With r2SCAN+U, we obtain for lithium chromate(V) in No. 13 a magnetic moment of 1.00 μB per formula unit. With DFT-r2SCAN, we obtain for K<sub>2</sub>CuVSe<sub>2</sub>S<sub>2</sub> in No. 15 a magnetic moment of 0.00 μB per formula unit. Calculations on NiAs-type IrSn with r2SCAN+rVV10 yield a magnetic moment of 0.00 μB per formula unit. Calculations on CdSe<sub>2</sub>O<sub>5</sub> in No. 15 with DFT-r2SCAN yield a magnetic moment per formula unit of 0.00 μB. Calculations on SrTi(PO<sub>4</sub>)<sub>2</sub> in No. 12 with DFT-r2SCAN yield a magnetic moment of 0.00 μB per formula unit. Calculations on Ca<sub>2</sub>Ag<sub>2</sub>SiO<sub>5</sub> in No. 40 with DFT-r2SCAN yield a net magnetic moment of 0.00 μB per formula unit. Calculations on TaVC<sub>2</sub> (tantalum vanadium carbide) in No. 166 with DFT-r2SCAN yield a total magnetic moment of 0.00 μB per formula unit. Calculations on the Ni-Mn-Fe compound Ni<sub>2</sub>MnFe in No. 123 with DFT-r2SCAN yield a net magnetic moment of 8.08 μB/formula unit.